Within PET-OMAD-S (machine-learned potential), In$_7$NP$_6$ [I$\bar{4}$m2] is found to have a unit cell volume of 664.3 Å³ and a number of atoms in the cell of 28.
LaB$_6$ [Pm$\bar{3}$m] was studied in SCAN, where its unit cell volume (Z = 1) equals 71.09 Å³ and its volume per atom equals 10.16 Å³.
Within r2SCAN, Cu$_3$Bi [Pmmn] is found to have a volume of the conventional unit cell (Z = 2) of 129.1 Å³ and a volume per atom of 16.14 Å³.
CsNa$_2$I$_3$ [P$\bar{3}$m1] was studied in HSE06, where its unit-cell volume equals 248.2 Å³ and its number of formula units Z equals 1.